Calculated properties

r2SCAN+rVV10 gives BiCuO2 in P21/m (at 600 K) a lattice thermal conductivity of 2.6 W/m-K, a κ_L (isotopically pure) of 2.6 W/m-K, a lattice contribution to the thermal conductivity with 100 nm grains of 2.0 W/m-K, a thermal diffusivity α (lattice only) of 1.0 mm²/s, a volumetric specific heat at constant volume of 2.51 MJ/(m³ K) and a heat-capacity-weighted anharmonic phonon linewidth as a percentage of frequency of 7.5. r2SCAN+rVV10 gives K2AuP in Cmcm (temp. 300 K) a lattice thermal conductivity (κ_l) along [100] of 1.6 W/m-K, a b-axis lattice thermal conductivity of 1.3 W/m-K and a lattice thermal conductivity along [001] of 1.4 W/m-K. r2SCAN+rVV10 gives scandium sesquitelluride (Sc2Te3) in P-31c (temp. 300 K) a lattice thermal conductivity of 3.4 W/m-K, a κ_L (isotopically pure) of 3.4 W/m-K, a lattice contribution to the thermal conductivity with 100 nm grains of 2.1 W/m-K, a thermal diffusivity α (lattice only) of 2.5 mm²/s, a volumetric specific heat at constant volume of 1.33 MJ/(m³ K) and a heat-capacity-weighted anharmonic phonon linewidth as a percentage of frequency of 1.6. r2SCAN+rVV10 gives BaSb2O4 in C2/m (temp. 300 K) a lattice thermal conductivity (κ_l) along [100] of 0.92 W/m-K, a b-axis lattice thermal conductivity of 6.6 W/m-K and a lattice thermal conductivity along [001] of 1.4 W/m-K. DFT-r2SCAN gives Sr2Ag(BO3)2 in C2/m (temp. 600 K) a lattice thermal conductivity of 1.4 W/m-K, a κ_L (isotopically pure) of 1.4 W/m-K, a lattice contribution to the thermal conductivity with 100 nm grains of 1.3 W/m-K, a thermal diffusivity α (lattice only) of 0.49 mm²/s, a volumetric specific heat at constant volume of 2.88 MJ/(m³ K) and a heat-capacity-weighted anharmonic phonon linewidth as a percentage of frequency of 7.9. r2SCAN+U gives InMoO4 in C2/c (at 600 K) a lattice thermal conductivity (κ_l) along [100] of 3.4 W/m-K, a b-axis lattice thermal conductivity of 1.9 W/m-K and a lattice thermal conductivity along [001] of 3.5 W/m-K. DFT-r2SCAN gives Hf2FePtBi2 in I-42d (temp. 300 K) a lattice thermal conductivity (κ_l) along [100] of 6.9 W/m-K, a b-axis lattice thermal conductivity of 6.9 W/m-K and a lattice thermal conductivity along [001] of 6.4 W/m-K. DFT-r2SCAN gives ZnP3 in Pmmn (temp. 600 K) (remark: metallic, and in good metals electrons carry most of the heat; the lattice part leaves out scattering by electrons, so may be too high) a lattice thermal conductivity of 6.1 W/m-K, a κ_L (isotopically pure) of 6.2 W/m-K, a lattice contribution to the thermal conductivity with 100 nm grains of 3.9 W/m-K, a thermal diffusivity α (lattice only) of 2.8 mm²/s, a volumetric specific heat at constant volume of 2.15 MJ/(m³ K) and a heat-capacity-weighted anharmonic phonon linewidth as a percentage of frequency of 2.9. r2SCAN+U predicts that Sr3YCoO6 in R-3c (at 300 K) has a lattice thermal conductivity of 7.5 W/m-K, a κ_L (isotopically pure) of 7.5 W/m-K, a lattice contribution to the thermal conductivity with 100 nm grains of 5.1 W/m-K, a thermal diffusivity α (lattice only) of 3.0 mm²/s, a volumetric specific heat at constant volume of 2.48 MJ/(m³ K) and a heat-capacity-weighted anharmonic phonon linewidth as a percentage of frequency of 1.4. r2SCAN+rVV10 predicts that CsTbCdSe3 in Cmcm (temp. 300 K) has a lattice thermal conductivity (κ_l) along [100] of 2.0 W/m-K, a b-axis lattice thermal conductivity of 0.60 W/m-K and a lattice thermal conductivity along [001] of 1.4 W/m-K. DFT-r2SCAN predicts that YCrS3 in Pnma (temp. 300 K) has a lattice thermal conductivity of 3.0 W/m-K, a κ_L (isotopically pure) of 3.0 W/m-K, a lattice contribution to the thermal conductivity with 100 nm grains of 2.3 W/m-K, a thermal diffusivity α (lattice only) of 1.5 mm²/s, a volumetric specific heat at constant volume of 1.96 MJ/(m³ K) and a heat-capacity-weighted anharmonic phonon linewidth as a percentage of frequency of 1.6. DFT-r2SCAN gives KYBeF6 in P21/m (temp. 300 K) a lattice thermal conductivity (κ_l) along [100] of 1.2 W/m-K.